First-principles data

NpLiNaO4 in Imma by DFT (r2SCAN) => net magnetic moment 0.00 μB/formula unit
AlGaNi6 in P4/mmm by WC => total magnetic moment per formula unit 1.28 μB
Sr5P2O2 in Pnma by DFT (r2SCAN) => net magnetic moment 0.00 μB per formula unit
Ni5Pt in P2/m by DFT (r2SCAN) (remark: another spin order may be lower) => magnetic moment 4.17 μB per formula unit
GaFe3HfLu in P-3m1 by DFT (r2SCAN) => magnetic moment 0.00 μB/formula unit
PdK2I6 in P4/mnc by r²SCAN+rVV10 => total magnetic moment 0.00 μB/formula unit
Fe6As2P in P-6 by DFT (r2SCAN) (remark: another spin order may be lower) => net magnetic moment 11.53 μB/formula unit
YTi4N6 in C2 by DFT (r2SCAN) => magnetic moment 0.00 μB per formula unit